Computed values

When Th3P4-type La₃Te₄ is calculated with LDA, the cell volume is 843.9 Å³ and the number of formula units Z is 4.
We ran GGA-PBEsol on Sn₄B₂TeSe (space group P-6m2) and found that its cell volume is 161.9 Å³ and its number of atoms in the cell is 8.
When PbH₃F (space group Pnma) is calculated with rVV10, the cell volume (Z = 4) is 294.2 Å³.
We ran HSEsol on AlGaZn₂Zr₂ (space group P-6m2) and found that its cell volume is 101.7 Å³ and its number of atoms in the cell is 6.